Q: What does rigid-ion Morse (force field) give for tetragonal Ba2ZrSnO6 [No. 123]?
A: The unit cell volume is 144.3 Å³, the number of atoms in the cell is 10 and the volume per atom is 14.43 Å³.

Task: estimate the DFT-r2SCAN result for cubic LiMgPtSb [No. 216].
Answer: cell volume 277.8 Å³ and number of formula units Z 4

Q: What does optB86b-vdW give for CaCN2 [R-3m]?
A: The unit-cell volume (hexagonal axes) is 172.1 Å³ and the number of formula units Z is 3.

Task: estimate the RPBE+D3 result for orthorhombic InAlN2 [No. 31].
Answer: conventional cell volume 103.8 Å³ and number of formula units Z 2

Q: What does DFT-PBE give for hexagonal Er4Fe5Co3 [No. 187]?
A: The volume of the unit cell (12 atoms) is 186.6 Å³ and the volume per atom is 15.55 Å³.

Task: estimate the DFT-PBE result for trigonal Cu2ScAlO4 [No. 164].
Answer: cell volume V (8 atoms) 93.18 Å³

Task: estimate the r2SCAN+rVV10 result for tetragonal CsCuSnS3 [No. 115].
Answer: unit-cell volume 615.4 Å³ and number of formula units Z 4

Q: What does PET-OMAD-S (machine-learned potential) give for orthorhombic Hg3STe2 [No. 36]?
A: The unit cell volume is 748.4 Å³, the number of formula units Z is 4 and the volume per atom is 31.18 Å³.

Q: What does r2SCAN+rVV10 give for InAl5N5Sb [P3m1]?
A: The unit cell volume is 160.2 Å³ and the number of atoms in the cell is 12.

Q: What does DFT-PBEsol give for ScRh5 [Cmmm]?
A: The unit cell volume is 170.7 Å³, the number of atoms in the cell is 12 and the volume per atom is 14.23 Å³.

Q: What does DFT-PBEsol give for rhombohedral Mg6SeTe5 [No. 146]?
A: The unit cell volume (hexagonal axes) is 1153 Å³ and the number of atoms in the cell is 36.

Q: What does r2SCAN+rVV10 give for orthorhombic strontium iodide [No. 29]?
A: The cell volume (Z = 4) is 501.1 Å³ and the volume per atom is 41.76 Å³.

Q: What does PET-OMAD-S (machine-learned potential) give for tetragonal InSbSe2 [No. 140]?
A: The unit cell volume is 423.0 Å³, the number of atoms in the cell is 16 and the volume per atom is 26.44 Å³.

Task: estimate the HISS result for Nb3N [P-6m2].
Answer: conventional cell volume (Z = 1) 58.69 Å³ and volume per atom 14.67 Å³

Task: estimate the DFT-r2SCAN result for tetragonal Ta2RhAu [No. 99].
Answer: unit cell volume 66.88 Å³ and number of atoms in the cell 4

Q: What does r2SCAN+rVV10 give for monoclinic Ti2RuO7 [No. 14]?
A: The conventional cell volume (Z = 8) is 857.6 Å³ and the volume per atom is 10.72 Å³.

Task: estimate the DFT-PBEsol result for trigonal KCdSbCl6 [No. 149].
Answer: unit cell volume 274.9 Å³ and number of atoms in the cell 9

Q: What does PET-OMAD-S (machine-learned potential) give for cubic BaSrNiSbO6 [No. 216]?
A: The unit cell volume (Z = 4) is 496.7 Å³.

Q: What does r2SCAN+rVV10 give for Cs2Tl3Zn2F9 [I4/mmm]?
A: The unit-cell volume is 573.1 Å³ and the number of formula units Z is 2.

Q: What does optB86b-vdW give for monoclinic BiCuO2 [No. 11]?
A: The cell volume V (Z = 2) is 129.8 Å³ and the volume per atom is 16.23 Å³.

Q: What does DFT-r2SCAN give for monoclinic Ta2Mn4Al3C3 [No. 15]?
A: The unit cell volume is 571.7 Å³ and the number of formula units Z is 4.

Q: What does MEAM (force field) give for rhombohedral PtNi3 [No. 166]?
A: The unit cell volume (hexagonal axes, Z = 3) is 146.7 Å³.

Q: What does DFT-r2SCAN give for TlI [P63/mmc]?
A: The conventional cell volume is 175.0 Å³ and the number of atoms in the cell is 4.

Q: What does DFT-r2SCAN give for RbVCl6 [C2/m]?
A: The conventional cell volume is 465.6 Å³ and the number of formula units Z is 2.

Task: estimate the DFT-HSE06 result for trigonal Rh2Al2Si [No. 164].
Answer: unit cell volume 73.23 Å³ and number of formula units Z 1

Q: What does PET-MAD-S 1.6 (machine-learned potential) give for tetragonal GeSc2Te4 [No. 119]?
A: The cell volume is 413.4 Å³, the number of formula units Z is 2 and the volume per atom is 29.53 Å³.

Q: What does GFN1-xTB (tight binding) give for zincblende beryllium selenide [No. 216]?
A: The volume of the conventional unit cell is 136.1 Å³, the number of formula units Z is 4 and the volume per atom is 17.01 Å³.

Task: estimate the DFT-HSE06 result for orthorhombic CaLaIrCu [No. 38].
Answer: volume of the unit cell 190.4 Å³ and number of formula units Z 2

Q: What does DFT-r2SCAN give for cubic potassium hexafluoromanganate(IV) [No. 225]?
A: The volume of the unit cell is 535.0 Å³ and the number of formula units Z is 4.

Q: What does DFT-HSE06 give for monoclinic Al3P2Sb [No. 8]?
A: The unit cell volume is 556.1 Å³ and the number of formula units Z is 4.

Q: What does DFT-r2SCAN give for orthorhombic Sc2Ir5Si3 [No. 36]?
A: The unit-cell volume (Z = 4) is 595.6 Å³ and the volume per atom is 14.89 Å³.

Task: estimate the PET-OMat-S (machine-learned potential) result for orthorhombic TiPtSi2 [No. 31].
Answer: volume of the conventional unit cell 116.4 Å³ and number of formula units Z 2